Computed values

compound	space group	theory	result
BeMnAlO4	P21/c	r²SCAN+U	unit cell volume (Z = 4) 247.8 Å³
BaCaLa	P4/nmm	GGA-PBEsol	volume of the conventional unit cell (Z = 2) 260.8 Å³
NiHg	Pm-3m	r²SCAN	volume of the unit cell 30.10 Å³; number of formula units Z 1
ordered In0.25Ga0.5Al0.25P	P-42m	GGA-PBEsol	cell volume (8 atoms) 171.4 Å³; volume per atom 21.43 Å³